Calculated properties

PBE gives Hf2TiIr5B2 in P4/mbm a density ρ of 16.36 g cm⁻³, a cohesive energy per atom of 7.55 eV/atom and a density of states at the Fermi level of 0.38 per eV per atom.